Computed values

With r²SCAN, we obtain for AlAgMgBa [#160] a formation energy of -0.18 eV per atom. With r²SCAN+U shifted to the HSE06 gap, we obtain for Cr₄Mn₃AcO₁₂ [#204] a refractive index at long wavelengths of 2.28, an electronic permittivity of 5.21, a refractive index at 589 nm of 2.37, a Abbe number of 17, an onset of direct absorption at 1 per μm of 3.35 eV and a calculated onset above band gap of 0.00 eV. Calculations on Ir₄Ru₄Co [#139] with r²SCAN yield an interband ε2 (0.5 eV) of 207, an interband ε2 (0.75 eV) of 114, an interband ε2 (1 eV) of 89, an interband ε2 (1.25 eV) of 69, an interband ε2 (1.5 eV) of 58 and an interband ε2 (2 eV) of 43. Calculations on Sr₂PN₃ [#64] (temp. 600 K) with r²SCAN yield a cubic forces at classical thermal displacements percent of harmonic of 20, a four phonon percent of heat carrying phonons scattering of 9 and a tunnelling percent of conductivity of 11. With r²SCAN+rVV10, we obtain for Eu2GeI6 [P-31m] a layer ionisation energy of 4.25 eV, a layer electron affinity of 2.91 eV, a layer net moment of 14 μB per formula unit, a layer thickness between outermost nuclei of 3.57 Å, a layer strain when freed of 0.0 % and a layer spacing in the crystal of 6.98 Å. With r²SCAN+rVV10, we obtain for ScTlLiCl₅ [#15] a field gradient Vzz (Sc) of 1.47 ×10²¹ V/m², a field gradient's asymmetry (Sc) of 0.34, a quadrupole coupling size (Sc) of 7.80 MHz and a highest NQR line (Sc) of 1.65 MHz. With HSE, we obtain for Bi₂Tl₃SbTe₆ [#12] a calculated band gap of 0.51 eV. Calculations on marcasite-type OsAs₂ (temp. 600 K) with r²SCAN yield a lattice thermal conductivity within one 100 nm grain (a) of 8.4 W/(m K), a lattice thermal conductivity within one 100 nm grain (b) of 9.6 W/(m K) and a lattice thermal conductivity within one 100 nm grain (c) of 10 W/(m K). Calculations on CuHfF6 [I4/mmm] with r²SCAN+U yield an electrons per atom (filled shells, Cu 3d) of 9.0, a band centre from the valence band top (filled shells, Cu 3d) of -2.77 eV, an electrons per atom (filled shells, Hf 5d) of 1.4, a band centre from the valence band top (filled shells, Hf 5d) of -3.74 eV, an electrons per atom (filled shells, F 2p) of 5.6 and a band centre from the valence band top (filled shells, F 2p) of -2.89 eV. Calculations on Zn₂Si₂AsP₃ [#5] with r²SCAN (remark: without LO-TO splitting) yield a highest zone-center phonon frequency of 484 cm⁻¹. Calculations on α-alumina [#167] with r²SCAN yield a mean phonon frequency (Al) of 437 cm-1 and a mean phonon frequency (O) of 545 cm-1. With r²SCAN+rVV10, we obtain for Pd₂Ba₃Sb₄ [#12] an elastic constant (C44) of 21.4 GPa, an elastic constant (C55) of 29.3 GPa, an elastic constant (C66) of 21.5 GPa, an elastic constant (C15) of -11.8 GPa, an elastic constant (C25) of -13.1 GPa and an elastic constant (C35) of -9.3 GPa. Calculations on a (0001)-oriented Al₃RhLa₂ surface [#194] (top layer half a plane of Rh, then La) with r²SCAN yield a surface energy of 1.33 J/m². With HSE, we obtain for NbHTeS [R3m] a calculated least direct gap of 2.50 eV, a calculated band gap with spin-orbit coupling of 1.51 eV and a calculated least direct gap with spin-orbit coupling of 2.40 eV. With r²SCAN, we obtain for Fe₂Zr₄N [#227] a states at the Fermi level per eV per atom of its element (Zr 4d) of 0.62, a states at the Fermi level per eV per atom of its element (Fe 3d) of 0.84 and a states at the Fermi level per eV per atom of its element (N 2p) of 0.063. With r²SCAN, we obtain for ZnAgCa₆ [#139] a field gradient Vzz (Ag) of 1.03 ×10²¹ V/m², a field gradient's asymmetry (Ag) of 0.00, a field gradient Vzz (Zn) of -0.35 ×10²¹ V/m², a field gradient's asymmetry (Zn) of 0.00, a quadrupole coupling size (Zn) of 1.04 MHz and a highest NQR line (Zn) of 0.313 MHz. Calculations on a neutral H self-interstitial (Hᵢ) in CoScH₃ [#63] (supercell size: 40 atoms, reference: pure elements) with MACE-MPA-0 (machine-learned potential) yield a formation energy of -0.19 eV. With r²SCAN, we obtain for GaPd₃Ca₂Ge₄ [#115] a density of states within about 0.4 eV of the Fermi level of 0.365 states/eV per atom. With HSE, we obtain for a C-for-P substitution (C_P) in Hg₂Ge₂AsP₃ [#5] (at (0, 0.27, 0.5) on the 2b Wyckoff position) a transition level above valence band (0/-1) of 0.00 eV and a transition level below conduction band (0/-1) of 0.49 eV. Calculations on C8H9NO3 [P21] with r²SCAN+SOC yield a valence spin splitting of 0.00 meV and a conduction spin splitting of 0.00 meV. With OFR2, we obtain for AlSiTe [#166] a calculated smallest direct gap of 1.369 eV. With HSE, we obtain for a complex of a Sn-for-Ga substitution and a N self-interstitial (Sn_Ga–Nᵢ) in gallium nitride (remark: shallow levels aren't counted) a highest stable charge of 2 e and a lowest stable charge of 0 e. With HSE06+SOC, we obtain for holes in 6R-CaSi2 [R-3m] a Seebeck coefficient at 900 K (doping 1e+18 per cm³) of -28 μV/K, a Seebeck coefficient at 900 K (doping 1e+19 per cm³) of -28 μV/K, a Seebeck coefficient at 900 K (doping 1e+20 per cm³) of -29 μV/K and a Seebeck coefficient at 900 K (doping 1e+21 per cm³) of -19 μV/K. Calculations on ML PtS₂ contacted by Ag(110) with r²SCAN+rVV10 yield a unrelaxed work of separation of 0.903 J/m², a spacing of 2.32 Å, a work function of the contact of 4.14 eV and a change of vacuum level on adding the sheet of 0.869 eV.